Simulation summary

Formula	Space group	Method	Result
NiAs-type palladium antimonide	-	r2SCAN	⟨q_Bader⟩(Pd) -0.40 e; ⟨q_Bader⟩(Sb) 0.40 e
tetragonal PuScSn6	P4/mmm	r2SCAN	⟨q_Bader⟩(Pu) 1.12 e; ⟨q_Bader⟩(Sc) 1.45 e; ⟨q_Bader⟩(Sn) -0.43 e